Simulation summary

Hf2TiN4 in Pnma was studied in r2SCAN, where its theoretical E_g equals 0.75 eV.
Within r2SCAN, TiV5Sn2 in P-4m2 is found to have a magnetic moment on the titanium atom of -0.43 Bohr magnetons.
Within MACE-MPA-0 (machine-learned potential), KBiSTe in P2_1/m is found to have an incompressibility of 26 GPa.
Within r2SCAN with HSE06 band edges, the point defect V_{Zn} in Ca5ZnO6 in C2/m is found to have a 300 K emission peak width (FWHM) for capture of a CBM electron by the -1 charge state of 0.59 eV.
Within r2SCAN with HSE06 band edges, the point defect K_{Ba} in monoclinic Ba2BiTaO6 (at the chemical potential limit most favorable to the defect) (remark: The perfect crystal gains by a distortion that a defect or a carrier set off in another calculation, so it is probably unstable at 0 K, and these numbers are for the undistorted form) is found to have a formation energy with the Fermi level at midgap of -0.88 eV.
calciotantite (CaTa4O11) was studied in r2SCAN, where its bandgap temperature coefficient dE_g/dT at 300 K equals -0.63 meV/K, its energy gap shift due to zero-point motion equals -596 meV, its ΔE_g at 300 K relative to the static-lattice gap equals -702 meV, its thermal shift of the energy gap on going from 0 to 300 K equals -106 meV and its isotropic average of the electronic dielectric tensor equals 4.70.
Within AFQMC, magnesium antimonate in C2/m is found to have a cohesive energy E_c of 4.353 eV/atom.
AgMg2InS4 in I-42m was studied in r2SCAN, where its electron polaron coupling constant α equals 0.655, its electron polaron binding energy equals 28 meV, its effective mass of the electron polaron equals 0.27 m_e, its dimensionless Fröhlich hole–phonon coupling constant equals 1.53 and its polaron binding energy for holes equals 66 meV.
Within r2SCAN+rVV10, Y4SnBi3 in Pm-3m is found to have a lightness (L*) of 65, an a* (CIELAB colour) of 2, a yellowness (b*) of -3 and a chroma C* of 4.
Within r2SCAN, TiAuB in P-3m1 is found to have an ab-plane electron-phonon resistivity at 300 K of 34.62 μΩ·cm, a phonon-limited resistivity along the c axis at 300 K of 37.41 μΩ·cm, an electron-phonon coupling strength λ of 0.255 and an electron mean free path (EMFP) at 300 K of 7.396 nm.
Y5HfAs6 in C2/m was studied in r2SCAN, where its plasma frequency ω_p equals 3.27 eV, its RMS Fermi velocity equals 7.52 ×10⁵ m/s, its ρλ equals 35.2 ×10⁻¹⁶ Ω m², its minimum plasma frequency equals 3.18 eV, its ω_p,max equals 3.42 eV and its ρ_0λ along the best axis equals 31.8 ×10⁻¹⁶ Ω m².
Within r2SCAN, the (10-10) surface plane of La3ZnAlS7 in P6_3 (top layer half a layer of Zn, then S) is found to have a shift of the outer Zn atoms toward the vacuum, relative to the slab midplane of -0.69 Å.